| crystal | space group | theory | remark | result |
|---|---|---|---|---|
| Mn2BaAsP | I4mm, No. 107 | r2SCAN | - | calculated minimum direct energy gap 0.65 eV |
| SmNdO2Br2 | Pmma, No. 51 | r2SCANh | 4f levels left out | calculated minimum direct energy gap 5.68 eV |
| SrPaB2O6 | R-3, No. 148 | HSE06 | - | calculated minimum direct energy gap 3.02 eV |
| Ca3GaN3 | Cmcm | r2SCAN | - | calculated minimum direct energy gap 0.81 eV |
| PaRb2I2Cl4 | I4/mmm, No. 139 | HSE06 | - | calculated minimum direct energy gap 3.35 eV |
| HgCu2GeSe2S2 | Fmm2, No. 42 | HSE06 | - | calculated minimum direct energy gap 0.85 eV; calculated E_gap with SO coupling 0.80 eV; calculated direct band gap with SOC 0.82 eV |
| C12H8MnN4S2 | C2/c, No. 15 | HSE06 | - | calculated minimum direct energy gap 3.07 eV |
| NaCrW2O8 | P2/c | r2SCAN+U | - | calculated minimum direct energy gap 2.42 eV |